Simulation summary

trigonal GaITe (P3m1) was studied in r2SCAN+D4, where its sliding energy barrier equals 0.81 meV/Å².
Within r2SCAN, monoclinic Ga2Mg2Pd3 (C2/m) is found to have a mean Bader charge on magnesium atoms of 1.60 e, a mean Bader charge on palladium atoms of -1.05 e and a mean Bader charge on gallium atoms of -0.02 e.
Within r2SCAN, hexagonal CrGaLa3S7 (P6_3) is found to have a calculated lowest direct bandgap of 0.36 eV.
cubic MgPdRhSb (F-43m) was studied in r2SCAN, where its shear modulus G equals 33.0 GPa, its Young modulus equals 91.4 GPa, its Poisson's ratio (μ) equals 0.39, its calculated density equals 9.03 g/cm3, its bulk modulus of elasticity equals 133 GPa and its A^U equals 4.1.